{"compound": "GeSnO3", "space_group": "R-3c", "method": "MACE-MPA-0 (machine-learned potential)", "cell volume V (hexagonal axes) [Å³]": 388.4, "number of formula units Z": 6}
{"compound": "BaRh₄P₁₂", "space_group": "Im3̄", "method": "DFT (PBE)", "unit cell volume (Z = 2) [Å³]": 544.7}